Calculated properties

K3NaTh2O6 in C2/c, interstitial H by r2SCAN with HSE06 band edges => trap level Et − Ev (+/-) 3.58 eV, trap depth Ec − Et (+/-) 1.68 eV
2H-BaNiO3 in P63/mmc, O vacancy by r2SCAN with HSE06 band edges => trap level Et − Ev (2+/+) 1.12 eV, trap depth Ec − Et (2+/+) 2.13 eV, trap level Et − Ev (+/0) 1.79 eV, trap depth Ec − Et (+/0) 1.46 eV, trap level Et − Ev (0/-) 2.46 eV, trap depth Ec − Et (0/-) 0.79 eV
wurtzite GaN in P63mc, No. 186, In on the Ga site adjacent to a Ga vacancy by HSE06 (remark: In_Ga–v_Ga can rearrange into a lower defect) => trap level Et − Ev (0/-) 1.36 eV, trap depth Ec − Et (0/-) 1.83 eV, trap level Et − Ev (-/2-) 1.85 eV, trap depth Ec − Et (-/2-) 1.35 eV, trap level Et − Ev (2-/3-) 2.24 eV, trap depth Ec − Et (2-/3-) 0.96 eV
monoclinic ZrO2 in P21/c, No. 14, La on the Zr site adjacent to Si on the Zr site by r2SCAN => trap level Et − Ev (0/-) 0.59 eV
ordered ZrSe0.5S1.5 in C2/m, No. 12, Se vacancy by DD-RSH-CAM (remark: further charges may be stable) => trap level Et − Ev (2+/+) 1.45 eV, trap depth Ec − Et (2+/+) 0.05 eV, trap level Et − Ev (+/0) 1.49 eV, trap depth Ec − Et (+/0) 0.01 eV
GeS2 in I-42d, No. 122, Ge-on-S antisite defect by r2SCAN with HSE06 band edges => trap level Et − Ev (2+/0) 1.20 eV, trap depth Ec − Et (2+/0) 2.50 eV, trap level Et − Ev (0/2-) 2.49 eV, trap depth Ec − Et (0/2-) 1.21 eV
ordered MgBr0.5Cl1.5 in R-3m, No. 166, Pm on the Mg site, 3a site at (0, 0, 0) by HSE06 (remark: 4f levels left out) => trap level Et − Ev (+/0) 4.88 eV, trap depth Ec − Et (+/0) 1.64 eV, trap level Et − Ev (0/-) 6.25 eV, trap depth Ec − Et (0/-) 0.27 eV, trap level Et − Ev (-/2-) 6.48 eV, trap depth Ec − Et (-/2-) 0.04 eV
orthorhombic SrSnO3 in Pnma, No. 62, Cl on the O site, 4c (0.49, 0.25, 0.57) by r2SCAN with HSE06 band edges (remark: further charges may be stable) => trap level Et − Ev (+/0) 3.51 eV, trap depth Ec − Et (+/0) 0.02 eV
stannite-type Cu2ZnSnSe4, H at an interstitial site by HSE06 => trap level Et − Ev (+/0) 0.60 eV, trap depth Ec − Et (+/0) 0.01 eV
beta-Ga2O3, F on the O site adjacent to Mg on the Ga site by r2SCAN => trap level Et − Ev (+/0) -0.08 eV
monoclinic HfO2, Ba on the Hf site adjacent to S on the O site by PBE0 (remark: Ba_Hf–S_O(+4) may not be converged) => trap level Et − Ev (4+/2+) 2.07 eV
CuScHfS4 in Imma, No. 74, Mg on the Sc site by r2SCAN with HSE06 band edges => trap level Et − Ev (0/-) 0.01 eV, trap depth Ec − Et (0/-) 0.89 eV
Mg3ZrTi2N6 in C2/m, No. 12, Ti vacancy by r2SCAN with HSE06 band edges (remark: further charges may be stable; By its imaginary polar vibration the perfect crystal would distort at 0 K, and these numbers are for the undistorted form) => trap level Et − Ev (2+/4-) 0.65 eV, trap depth Ec − Et (2+/4-) 0.86 eV
ZrSiO4 in I41/amd, Al on Si's site next to a vacancy of O by HSE06 => trap level Et − Ev (-/2-) 6.26 eV, trap depth Ec − Et (-/2-) 0.19 eV
KH3Se2O8 in P21/c, No. 14, Pr on the K site by HSE06 (remark: further charges may be stable; 4f levels left out) => trap level Et − Ev (2+/0) 2.87 eV, trap depth Ec − Et (2+/0) 2.96 eV
27R-SiC, As on the Si site, 3a site at (0, 0, 0.3) by r2SCAN with HSE06 band edges => trap level Et − Ev (+/0) 2.86 eV, trap depth Ec − Et (+/0) 0.06 eV [measured: SiC (4H, P63mc): defect level below the conduction band = 127 meV, or 0.127 eV (for As, donor, cubic site), defect level below the conduction band = 67 meV (for As, donor, hexagonal site, Hall effect)]